Calculated properties

Mn2VSbTe2 (Cmcm)
functional: r2SCAN+rVV10
conventional cell volume (Z = 4): 542.9 Å³

CsNa2YBi2 (Pbcm)
functional: DFT-r2SCAN
cell volume V (Z = 4): 946.8 Å³

Fe6Sn3Si2Ge (Immm)
functional: DFT-PBEsol
cell volume V: 306.1 Å³
number of formula units Z: 2
volume per atom: 12.75 Å³

silver tetraiodobismuthate (P2/m)
functional: r2SCAN+D4
conventional cell volume: 232.0 Å³
number of formula units Z: 1
volume per atom: 38.66 Å³